Computed values

## MnRh2Pt (space group P4/mmm)
DFT (r2SCAN) results
N(EF): 0.69 per eV per atom

## C10H12FeN6O2PdS4(011) surface (space group #2), C termination above H
r2SCAN+rVV10 results
direction-averaged surface stress (tensile positive): 0.5 N/m

## Sc5Ga2Sb (space group I4/mcm)
DFT (r2SCAN) results
mean Sc Bader volume: 14.0 Å³
mean Ga Bader volume: 29.6 Å³
mean Sb Bader volume: 40.1 Å³

## Ca3Rh2(SeO3)6 (space group #167)
DFT (r2SCAN) results
Vzz(Ca): 1.65 ×10²¹ V/m²
Ca quadrupolar asymmetry parameter ηQ: 0.39
Ca quadrupolar coupling magnitude: 1.62 MHz
highest NQR transition frequency for Ca: 0.343 MHz
Vzz(Se): -35.8 ×10²¹ V/m²
Se quadrupolar asymmetry parameter ηQ: 0.11

## LaMgPtAl (space group #12)
DFT (r2SCAN) results
remark: metallic, and in good metals electrons carry most of the heat
bulk/shear modulus ratio: 2.35
longitudinal elastic wave velocity (vl): 3.89 km/s
shear sound velocity: 2.03 km/s
average sound velocity: 2.27 km/s
Debye temperature: 240 K
minimum lattice contribution to the thermal conductivity: 0.56 W m⁻¹ K⁻¹

## TlBiS2 (thallium bismuth disulfide) (space group #166)
HSE06 + spin-orbit coupling results
intrinsic Seebeck coefficient at 300 K with DOS scattering: -92 uV/K
intrinsic Seebeck coefficient at 600 K with DOS scattering: -66 uV/K
intrinsic Seebeck coefficient at 900 K with DOS scattering: -58 uV/K

## NbSn2Se3S3 (space group Cm)
HSE06+D3(BJ) results
N(E) within ~0.4 eV of EF: 0.167 states/eV per atom
enthalpy of mixing ΔH_mix from the C2/m end members NbSn2S6 and NbSn2Se6: -3.979 meV per atom

## Ca5Al2 (space group #72)
DFT (r2SCAN) results
elastic stiffness C44: 22.1 GPa
elastic stiffness C55: 19.6 GPa
elastic stiffness C66: 23.7 GPa

## Tl2AgPdCl6 (space group #87)
hybrid DFT (HSE06) results
largest magnitude of the magnetisation integrated over one Pd-centred atomic sphere: 0.76 μB

## Rb2CdO2 (space group #60)
DFT (r2SCAN) results
remark: without LO-TO splitting
ω_max(Γ): 436 1/cm

## LaRu2B2 (space group Fddd)
DFT (r2SCAN) results
temperature coefficient of resistivity at 300 K: 0.40 % per K
ρ(77 K): 7.7 uOhm cm
lowest 8 nm nanowire resistivity among the three axes at 300 K: 65 uOhm cm
electronic mean free path λ at T = 300 K weighted by contribution to the current: 5.0 nm
τ_Drude (300 K): 11 fs
κe (Wiedemann–Franz, 300 K): 13 W m⁻¹ K⁻¹

## LaCoB3O7 (space group #67)
r2SCAN+U results
elastic stiffness C44: 106 GPa
elastic stiffness C55: 87.0 GPa
elastic stiffness C66: 118 GPa

## Tm2CBrCl (space group #156)
hybrid DFT (HSE06) results
remark: 4f levels left out
calculated electronic band gap: 1.61 eV

## YAuSnS3 (space group #62)
DFT (r2SCAN) results
vib. free energy (50 K): 30 meV per atom
vib. free energy (100 K): 25 meV per atom
vib. free energy (200 K): 2 meV per atom
vib. free energy (298 K): -30 meV per atom
vib. free energy (600 K): -174 meV per atom
vib. free energy (1000 K): -424 meV per atom

## Ag3PdF7 (space group #8)
DFT (r2SCAN) results
remark: signs depend on the cell's orientation
SHG coefficient d31: 93.1 pm/V
SHG coefficient d33: 76.3 pm/V
SHG coefficient d11: 68.8 pm/V
SHG coefficient d13: 32.7 pm/V
SHG coefficient d32: 12.0 pm/V
SHG coefficient d12: -5.74 pm/V

## Ca3ZrPd4 (space group #123)
DFT (r2SCAN) results
width of the hyperbolic frequency range: 0.00 eV
⟨ε2^inter⟩ (800–2500 nm): 44

## CoPt2O6 (space group #162)
r2SCAN+U results
modulus of rigidity: 71.1 GPa
Young's modulus E: 186 GPa
Poisson's ratio (μ): 0.31
density: 9.38 g/cc
bulk modulus of elasticity: 151 GPa
AU: 1.0

## V2RuN (space group #160)
DFT (r2SCAN) results
width of the hyperbolic frequency range: 0.00 eV
⟨ε2^inter⟩ (800–2500 nm): 57

## BaSr2Ag6(10-10) surface (space group #191), 21.4 Å thick
PET-OMat-S (machine-learned potential) results
surface formation energy: 0.57 J/m²

## KBaI2Br (space group #123), external pressure of 1.5 GPa
BLYP+D3 results
enthalpy difference with respect to the Pmmm structure: 67.96 meV per atom

## Zr3PdPt2In3 (space group P-62m)
DFT (r2SCAN) results
unscreened free-carrier plasma energy ħω_p: 2.74 eV
minimum unscreened plasma energy over polarizations: 0.88 eV
lowest-energy plasmon: 13.18 eV
percentage of solar radiation absorbed by an opaque slab: 46 %
daylight transmission at 10 nm thickness: 16 %
width of the hyperbolic frequency range: 0.33 eV

## AgTiF5 (space group #71)
DFT (r2SCAN) results
calculated smallest valence-to-conduction band separation at the same k-point: 1.95 eV

## MnFeP2 (space group #11)
DFT (r2SCAN) results
density: 6.06 g/cc
decomposition energy (negative if stable): 18 meV per atom
cohesive energy Ec: 4.15 eV per atom
electronic density of states at the Fermi level N(EF): 0.30 per eV per atom

## FeB2O4 (space group #15)
DFT (PBEsol) results
remark: not the ground state
lowest ω_opt(Γ) (< 0 if imaginary): 184.0 1/cm